Calculated properties

Fr2PbO3 (space group Cmcm, #63) | r2SCAN shifted to the HSE06 gap | index of refraction for a-polarized light (589 nm) 2.06 | refractive index along the b axis at 589 nm 2.09 | refractive index at 589 nm for light polarized along c 2.11
Rb2CeBr4F2 (space group C2/m, #12) | r2SCAN+rVV10 shifted to the HSE06 gap | n at 589 nm along the indicatrix axis 50° from the crystallographic c axis 1.73 | real part of the refractive index at 589 nm with the electric field 38° off the a axis 1.95 | refractive index along the b axis at 589 nm 2.01
FrLi(NH2)2 (space group P6222, #180) | r2SCAN shifted to the HSE06 gap | ordinary refractive index at 589 nm 1.75 | refractive index at 589 nm for light polarized along c 1.80
SrAu2F8 (space group Pnnm) | r2SCAN shifted to the HSE06 gap | index of refraction for a-polarized light (589 nm) 1.46 | refractive index along the b axis at 589 nm 1.70 | refractive index at 589 nm for light polarized along c 1.67
Ca2LaAgS4 (space group P2/m, #10) | r2SCAN shifted to the HSE06 gap | real part of the refractive index at 589 nm with the electric field 40° off the a axis 2.42 | refractive index along the b axis at 589 nm 2.44 | n at 589 nm along the indicatrix axis 21° from the crystallographic c axis 2.49
ScThI6 (space group P-31m) | r2SCAN+rVV10 shifted to the HSE06 gap | ordinary refractive index at 589 nm 2.25 | refractive index at 589 nm for light polarized along c 3.74
silver neptunyl(V) selenite (space group P21/c, #14) | r2SCAN shifted to the HSE06 gap | real part of the refractive index at 589 nm with the electric field 13° off the a axis 1.89 | refractive index along the b axis at 589 nm 1.93 | n at 589 nm along the indicatrix axis 28° from the crystallographic c axis 2.02
Ag3(PO4)2 (space group P1, #1) | r2SCAN shifted to the HSE06 gap | n at 589 nm along the indicatrix axis 13° from the crystallographic c axis 2.41 | real part of the refractive index at 589 nm with the electric field 20° off the a axis 2.98 | index of refraction at 589 nm along a principal axis tilted 15° from b 2.51
Ag4AlF7 (space group C2/m, #12) | r2SCAN shifted to the HSE06 gap | refractive index along the b axis at 589 nm 1.69 | n (λ = 589 nm, E nearly ⊥ ab) 1.71 | real part of the refractive index at 589 nm with the electric field 10° off the a axis 1.75
Li2VCl4 (space group Cmmm, #65) | r2SCAN+U shifted to the HSE06 gap | index of refraction for a-polarized light (589 nm) 1.76 | refractive index along the b axis at 589 nm 1.77 | refractive index at 589 nm for light polarized along c 1.79
Na4Nd3TmS8 (space group R-3m, #166) | r2SCAN shifted to the HSE06 gap | ordinary refractive index at 589 nm 2.40 | refractive index at 589 nm for light polarized along c 2.25
Na2MnIn2O6 (space group C2/m, #12) | r2SCAN+U shifted to the HSE06 gap | n (λ = 589 nm, E nearly ⊥ ab) 1.91 | real part of the refractive index at 589 nm with the electric field 4° off the a axis 2.10 | refractive index along the b axis at 589 nm 2.13
KLiZrCl6 (space group P-31c, #163) | r2SCAN+rVV10 shifted to the HSE06 gap | ordinary refractive index at 589 nm 1.78 | refractive index at 589 nm for light polarized along c 1.77
TlAmMo2O8 (space group P4/nnc, #126) | r2SCAN shifted to the HSE06 gap | ordinary refractive index at 589 nm 2.04 | refractive index at 589 nm for light polarized along c 2.08
TlSrScCl6 (space group P-31c) | r2SCAN+rVV10 shifted to the HSE06 gap | ordinary refractive index at 589 nm 1.81 | refractive index at 589 nm for light polarized along c 1.79
Tl3Y2BiSe6 (space group C2/m, #12) | r2SCAN shifted to the HSE06 gap + SOC | real part of the refractive index at 589 nm with the electric field 24° off the a axis 4.05 | refractive index along the b axis at 589 nm 4.02 | n at 589 nm along the indicatrix axis 41° from the crystallographic c axis 4.05